Cs3Pb2CuF9 (C2/m); r²SCAN; electron effective mass along a direction 3° from [101]: 2.8 m_0; effective electron mass in the b direction: 6.2 m_0; electron effective mass along a direction 16° from [10−1]: 42 m_0
NaCoRuCl<sub>6</sub> (C2); r2SCAN+U shifted to the HSE06 gap; computed onset energy in excess of the band gap E<sub>g</sub>: 0.03 eV; direct-transition absorption onset at α = 10 × 10⁴ cm⁻¹: 2.54 eV; α at 589 nm (direct transitions only): 2.2 per μm; ideal solar cell efficiency η (thickness L = 0.5 μm, direct absorption): 15.3 %